{"compound": "In6HgTe4", "space_group": "P-1, triclinic", "method": "MACE-MPA-0 (machine-learned potential)", "unit cell volume (11 atoms) [Å³]": 360.6, "volume per atom [Å³]": 32.78}
{"compound": "SbI4", "space_group": "Imma", "method": "vdW-DF", "cell volume (Z = 4) [Å³]": 946.5}
{"compound": "zinc-blende InSb", "space_group": "F-43m", "method": "PBE+D3(BJ)", "cell volume (Z = 4) [Å³]": 277.1}
{"compound": "Nb3Ta", "space_group": "Fm-3m, cubic", "method": "PET-MAD-S 1.6 (machine-learned potential)", "unit cell volume (16 atoms) [Å³]": 291.6}
{"compound": "Ga4NP2Sb", "space_group": "P3m1, trigonal", "method": "MS-PBEl", "unit cell volume (8 atoms) [Å³]": 161.6}
{"compound": "YAlN2", "space_group": "I41/amd, tetragonal", "method": "PET-OMat-S (machine-learned potential)", "cell volume (Z = 4) [Å³]": 192.0, "volume per atom [Å³]": 12.00}
{"compound": "In3Ga2Bi2", "space_group": "C2/m", "method": "DFT (LDA)", "volume of the unit cell (Z = 2) [Å³]": 362.9}
{"compound": "corundum-type Ti2O3", "space_group": "R-3c", "method": "DFT-PBEsol", "unit cell volume (hexagonal axes, Z = 6) [Å³]": 305.1}
{"compound": "CsPt3Ga4", "space_group": "R-3m, rhombohedral", "method": "r2SCAN+rVV10", "volume of the unit cell (hexagonal axes) [Å³]": 523.0, "number of formula units Z": 3}
{"compound": "Na2Zn2S3", "space_group": "P21/c, monoclinic", "method": "DFT-r2SCAN", "conventional cell volume (14 atoms) [Å³]": 298.5}
{"compound": "Hf3Ti5N8", "space_group": "P2/m, monoclinic", "method": "DFT-r2SCAN", "volume of the unit cell (16 atoms) [Å³]": 165.4}
{"compound": "Sr2Ag(BO3)2", "space_group": "C2/m, monoclinic", "method": "DFT-r2SCAN", "unit cell volume [Å³]": 277.2, "number of atoms in the cell": 22, "volume per atom [Å³]": 12.60}
{"compound": "VGaSi2", "space_group": "C2, monoclinic", "method": "DFT-r2SCAN", "cell volume V [Å³]": 2301, "number of atoms in the cell": 160}
{"compound": "Ba4PoSe3", "space_group": "Pmmm", "method": "r2SCAN+rVV10", "cell volume V [Å³]": 307.8, "number of atoms in the cell": 8, "volume per atom [Å³]": 38.48}
{"compound": "NaBiTi2O6", "space_group": "P4mm", "method": "DFT-PBEsol", "unit cell volume [Å³]": 122.4, "number of atoms in the cell": 10}
{"compound": "Ti2NiCu", "space_group": "Pmmn, orthorhombic", "method": "DFT-PBE", "volume of the conventional unit cell [Å³]": 112.0, "number of formula units Z": 2}
{"compound": "MgWO4", "space_group": "C2/m, monoclinic", "method": "DFT-r2SCAN", "cell volume V [Å³]": 304.6, "number of atoms in the cell": 24}
{"compound": "NbCoNi2", "space_group": "P4/mmm, tetragonal", "method": "DFT-r2SCAN", "unit cell volume [Å³]": 47.60, "number of atoms in the cell": 4}
{"compound": "Mg3ZnS4", "space_group": "P-43m", "method": "DFT-HSE06", "unit cell volume (8 atoms) [Å³]": 176.0}
{"compound": "MgPt2Al", "space_group": "I4/mmm", "method": "r2SCAN+rVV10", "conventional cell volume [Å³]": 117.0, "number of formula units Z": 2}
{"compound": "Y9Co8Ga7", "space_group": "Pm, monoclinic", "method": "DFT-r2SCAN", "cell volume V (24 atoms) [Å³]": 451.2, "volume per atom [Å³]": 18.80}
{"compound": "Ga2AlSe2S2", "space_group": "Pnnm, orthorhombic", "method": "r2SCAN+rVV10", "unit-cell volume [Å³]": 654.6, "number of formula units Z": 4}
{"compound": "BaPtO3", "space_group": "Cmcm, orthorhombic", "method": "SevenNet-l3i5 (machine-learned potential)", "cell volume [Å³]": 285.0, "number of atoms in the cell": 20, "volume per atom [Å³]": 14.25}
{"compound": "MgCuPCl", "space_group": "Pmm2, orthorhombic", "method": "PW91", "cell volume [Å³]": 90.95, "number of formula units Z": 1, "volume per atom [Å³]": 22.74}